[PBEsol] Hf4CuGeC2 (P-6m2): bulk modulus K = 158 GPa
[a fit to the RPA's screening (on r2SCAN's bands)] rocksalt BaPo: screening wavenumber = 1.10 Å⁻¹
[r²SCAN] lutetium on a Ga2AsSb(001) substrate: interfacial energy per unit area (γ_int) = -2.91 J/m^2
[r2SCAN+U] CsF3Fe (C2/c), evaluated at temperature T = 300 K: volumetric specific heat at constant volume = 2.31 MJ/(m³ K)